DFT results

tetragonal GdCo2Ge2 (#139) was studied in PBEsol+DMFT, where its electronic specific heat coefficient equals 9.160 mJ/(mol K²).
cubic Cr4GaTe4Se4 (#216) (using the Mo4GaTe4Se4 cell parameters) was studied in PBEsol+DMFT, where its electronic specific heat coefficient equals 108.99 mJ/(mol K²).
Rh2CoPtAl4 (R-3m) (+2% biaxial strain in the (0001) plane) was studied in PBEsol+DMFT, where its electronic specific heat coefficient equals 31.976 mJ/(mol K²).
Co2Cu2Ni3 (R3m) was studied in PBEsol+DMFT, where its electronic specific heat coefficient equals 94.15 mJ/(mol K²).
Within PBEsol+DMFT, monoclinic TaNbW2 (#10) is found to have an electronic specific heat coefficient of 7.096 mJ/(mol K²).
NbCo4Al5 (P4/mmm) was studied in PBEsol+DMFT, where its electronic specific heat coefficient equals 12.24 mJ/(mol K²).
A (100)-oriented slab of Pt4Ni4Ga (~8 Å thick, indexed on the ordered crystal's axes, outermost Ni replaced by Au) was studied in PBEsol+DMFT, where its electronic specific heat coefficient equals 27.450 mJ/(mol K²).
A (0001)-oriented slab of TaNb2Co9 (~12 Å thick, indexed on the ordered crystal's axes, outermost Co replaced by Al) was studied in PBEsol+DMFT, where its electronic specific heat coefficient equals 41.52 mJ/(mol K²).